First-principles data

With r2SCAN, we obtain for CoGaLa$_{2}$ in P2$_{1}$/m, No. 11 a mean Bader basin volume (La) of 26.2 Å³, a mean Bader basin volume (Co) of 22.6 Å³ and a mean Bader basin volume (Ga) of 26.7 Å³.

With r2SCAN, we obtain for NiSc$_{3}$Te$_{2}$Zr$_{3}$ in P$\bar{6}$2m, No. 189 a mean Bader basin volume (Sc) of 12.4 Å³, a mean Bader basin volume (Zr) of 21.1 Å³, a mean Bader basin volume (Ni) of 25.4 Å³ and a mean Bader basin volume (Te) of 32.0 Å³.

Calculations on La3Fe2Cu2Si4 in Immm with r2SCAN yield a mean Bader basin volume (La) of 21.8 Å³, a mean Bader basin volume (Fe) of 14.2 Å³, a mean Bader basin volume (Cu) of 18.1 Å³ and a mean Bader basin volume (Si) of 20.9 Å³.

With r2SCAN, we obtain for Au$_{2}$F$_{8}$Sr in I$\bar{4}$, No. 82 a mean Bader basin volume (Sr) of 16.8 Å³, a mean Bader basin volume (Au) of 18.3 Å³ and a mean Bader basin volume (F) of 14.2 Å³.

Calculations on Li$_{2}$Mg$_{2}$S$_{6}$U in C2/m, No. 12 with r2SCAN yield a mean Bader basin volume (Li) of 3.8 Å³, a mean Bader basin volume (Mg) of 5.7 Å³, a mean Bader basin volume (U) of 16.9 Å³ and a mean Bader basin volume (S) of 30.4 Å³.

Calculations on AlBa$_{2}$CaSi$_{2}$ in Ibam, No. 72 with r2SCAN yield a mean Bader basin volume (Ba) of 33.4 Å³, a mean Bader basin volume (Ca) of 15.4 Å³, a mean Bader basin volume (Al) of 11.7 Å³ and a mean Bader basin volume (Si) of 42.7 Å³.

Calculations on Mo3NiB3 in Cmcm with r2SCAN yield a mean Bader basin volume (Mo) of 12.4 Å³, a mean Bader basin volume (Ni) of 10.1 Å³ and a mean Bader basin volume (B) of 8.1 Å³.

With r2SCAN+U+rVV10, we obtain for Cr$_{2}$I$_{6}$V in C2/m, No. 12 a mean Bader basin volume (Cr) of 13.8 Å³, a mean Bader basin volume (V) of 13.2 Å³ and a mean Bader basin volume (I) of 43.1 Å³.

Calculations on CoMn3O8 in P63mc with r2SCAN+U yield a mean Bader basin volume (Co) of 6.8 Å³, a mean Bader basin volume (Mn) of 6.7 Å³ and a mean Bader basin volume (O) of 11.4 Å³.

With r2SCAN, we obtain for VFe14Ge in Cmmm a mean Bader basin volume (V) of 10.2 Å³, a mean Bader basin volume (Fe) of 11.8 Å³ and a mean Bader basin volume (Ge) of 15.0 Å³.

With r2SCAN, we obtain for half-Heusler BiHoPd a mean Bader basin volume (Ho) of 17.4 Å³, a mean Bader basin volume (Pd) of 23.4 Å³ and a mean Bader basin volume (Bi) of 32.7 Å³.

Calculations on AgCr$_{2}$FeO$_{8}$ in P$\bar{3}$m1, No. 164 with r2SCAN+U yield a mean Bader basin volume (Ag) of 17.6 Å³, a mean Bader basin volume (Fe) of 7.4 Å³, a mean Bader basin volume (Cr) of 7.2 Å³ and a mean Bader basin volume (O) of 15.3 Å³.

With r2SCAN, we obtain for CoSb$_{3}$Zr$_{5}$ in P6$_{3}$/mcm, No. 193 a mean Bader basin volume (Zr) of 16.1 Å³, a mean Bader basin volume (Co) of 18.4 Å³ and a mean Bader basin volume (Sb) of 29.2 Å³.

With r2SCAN, we obtain for CuMoTiZr in F$\bar{4}$3m, No. 216 a mean Bader basin volume (Zr) of 14.4 Å³, a mean Bader basin volume (Ti) of 11.2 Å³, a mean Bader basin volume (Mo) of 23.1 Å³ and a mean Bader basin volume (Cu) of 16.9 Å³.

Calculations on C$_{16}$H$_{8}$Br$_{6}$IS$_{12}$ in P$\bar{1}$, No. 2 with r2SCAN+rVV10 yield a mean Bader basin volume (C) of 9.6 Å³, a mean Bader basin volume (H) of 5.8 Å³, a mean Bader basin volume (S) of 23.5 Å³, a mean Bader basin volume (I) of 41.0 Å³ and a mean Bader basin volume (Br) of 33.6 Å³.

With r2SCAN, we obtain for Au$_{4}$YZn in C2/m, No. 12 a mean Bader basin volume (Y) of 15.3 Å³, a mean Bader basin volume (Au) of 22.5 Å³ and a mean Bader basin volume (Zn) of 12.0 Å³.

With r2SCAN, we obtain for Mg$_{13}$Mn in C2/m, No. 12 a mean Bader basin volume (Mg) of 16.6 Å³ and a mean Bader basin volume (Mn) of 81.4 Å³.

Calculations on Al$_{7}$GaLa$_{2}$ in P$\bar{4}$m2, No. 115 with r2SCAN yield a mean Bader basin volume (La) of 24.0 Å³, a mean Bader basin volume (Ga) of 24.8 Å³ and a mean Bader basin volume (Al) of 19.8 Å³.

Calculations on O$_{6}$P$_{2}$Zn in Cc, No. 9 with r2SCAN yield a mean Bader basin volume (Zn) of 10.4 Å³, a mean Bader basin volume (P) of 2.9 Å³ and a mean Bader basin volume (O) of 17.0 Å³.

With r2SCAN, we obtain for Ga7Al3 in P-1 a mean Bader basin volume (Ga) of 19.8 Å³ and a mean Bader basin volume (Al) of 13.0 Å³.

With r2SCAN, we obtain for Er$_{5}$Si$_{3}$ in P6$_{3}$/mcm, No. 193 a mean Bader basin volume (Er) of 18.7 Å³ and a mean Bader basin volume (Si) of 31.0 Å³.

With r2SCAN, we obtain for AlBaMgSn$_{2}$ in I$\bar{4}$m2, No. 119 a mean Bader basin volume (Ba) of 29.2 Å³, a mean Bader basin volume (Mg) of 7.6 Å³, a mean Bader basin volume (Al) of 20.5 Å³ and a mean Bader basin volume (Sn) of 42.4 Å³.

With r2SCAN, we obtain for AgF$_{4}$Pd in C2/c, No. 15 a mean Bader basin volume (Ag) of 18.8 Å³, a mean Bader basin volume (Pd) of 12.9 Å³ and a mean Bader basin volume (F) of 13.0 Å³.

With r2SCAN, we obtain for Al$_{2}$BaSr in Amm2, No. 38 a mean Bader basin volume (Ba) of 34.4 Å³, a mean Bader basin volume (Sr) of 25.6 Å³ and a mean Bader basin volume (Al) of 42.8 Å³.

Calculations on Mg$_{4}$PdZn$_{3}$ in P4/mmm, No. 123 with r2SCAN yield a mean Bader basin volume (Mg) of 6.1 Å³, a mean Bader basin volume (Pd) of 28.0 Å³ and a mean Bader basin volume (Zn) of 27.5 Å³.

With r2SCAN+rVV10, we obtain for C26H38N6Ni in C2/m a mean Bader basin volume (N) of 14.8 Å³, a mean Bader basin volume (H) of 6.7 Å³, a mean Bader basin volume (Ni) of 12.7 Å³ and a mean Bader basin volume (C) of 10.0 Å³.

Calculations on Cs$_{3}$Na$_{2}$P$_{3}$Ti in Cmce, No. 64 with r2SCAN+rVV10 yield a mean Bader basin volume (Cs) of 38.5 Å³, a mean Bader basin volume (Na) of 9.8 Å³, a mean Bader basin volume (Ti) of 11.5 Å³ and a mean Bader basin volume (P) of 40.9 Å³.

Calculations on ClSeY in Pmmn, No. 59 with r2SCAN+rVV10 yield a mean Bader basin volume (Y) of 14.8 Å³, a mean Bader basin volume (Se) of 36.1 Å³ and a mean Bader basin volume (Cl) of 34.2 Å³.

Calculations on AuVZr$_{2}$ in P4/mmm, No. 123 with r2SCAN yield a mean Bader basin volume (Zr) of 16.8 Å³, a mean Bader basin volume (V) of 18.1 Å³ and a mean Bader basin volume (Au) of 25.8 Å³.

With r2SCAN, we obtain for Ti5FeSb2 in I4/mcm a mean Bader basin volume (Ti) of 12.4 Å³, a mean Bader basin volume (Fe) of 19.2 Å³ and a mean Bader basin volume (Sb) of 28.9 Å³.

Calculations on K3La2AcSe6 in C2/m with r2SCAN+rVV10 yield a mean Bader basin volume (K) of 22.0 Å³, a mean Bader basin volume (La) of 22.5 Å³, a mean Bader basin volume (Ac) of 25.9 Å³ and a mean Bader basin volume (Se) of 42.3 Å³.

Calculations on Au$_{6}$InSn in P4/mmm, No. 123 with r2SCAN yield a mean Bader basin volume (Au) of 19.4 Å³, a mean Bader basin volume (In) of 15.4 Å³ and a mean Bader basin volume (Sn) of 17.5 Å³.